[r2SCAN+U] NaBa2Fe3O7 [P-421m]: incompressibility = 91 GPa
[r²SCAN] tetragonal CrZnAl2 [I-4m2]: elastic constant C11 = 148 GPa, elastic constant C12 = 64.1 GPa, elastic constant C13 = 57.7 GPa, elastic constant C33 = 209 GPa, elastic constant C44 = 82.8 GPa, elastic constant C66 = 101 GPa
[PBEsol] orthorhombic BaAl2Se2Te2 [Cccm], phosphorus at the selenium position, 1 in 8 (remark: doubtful: the moment doesn't fit the electron count, so bands are partly filled on this k-mesh): net magnetic moment of the simulation cell (spin only) = 0.854 μ_B, maximum site-projected spin moment = 0.190 μ_B
[r²SCAN] Zr2Se [Pnnm], at 300 K: 50% thermal conductivity accumulation frequency at 100 nm grain size = 88 cm^-1, 90% thermal conductivity accumulation frequency at 100 nm grain size = 154 cm^-1
[r²SCAN] ε-tricobalt nitride: elastic constant C11 = 322 GPa, elastic constant C12 = 127 GPa, elastic constant C13 = 153 GPa, elastic constant C33 = 319 GPa, elastic constant C44 = 103 GPa
[r²SCAN] chalcopyrite zinc silicon phosphide [I-42d]: V/N = 18.9 Å^3/atom
[r²SCAN] orthorhombic PuBrF2 [Cmcm]: hole effective mass along c = 21 mₑ, hole effective mass along the b axis = 30 mₑ
[r2SCAN+U] triclinic LiCrV(P2O7)2 [P1]: P–O nearest-neighbor distance = 1.49 Å, V–O nearest-neighbor distance = 1.85 Å, Li–O nearest-neighbor distance = 1.92 Å, Cr–O nearest-neighbor distance = 1.95 Å
[HSE06] orthorhombic MgZnSe2 [Pnma]: electronic part of the relative permittivity (ε_el) = 4.35, index of refraction = 2.09, birefringence = 0.137, below-bandgap Fresnel reflectance = 0.124, electronic polarizability volume = 14.2 Å³ per formula unit
[r2SCAN+rVV10] tetragonal La24AcAs23 [I4/mmm]: enthalpy of formation = -1.45 eV/atom
[evGW0@r2SCAN] BaSrAl4Se4Te4 [C222]: computed band gap E_g = 3.53 eV
[r²SCAN] tetragonal AlV2O4 [I4_1/amd], V 2p core level, reference: vanadium, in space group 229: E_B referred to the Fermi level = 512.57 eV, core-level shift = 0.47 eV, initial-state contribution to the core-level shift = -0.02 eV, final-state part of the XPS binding energy shift = 0.49 eV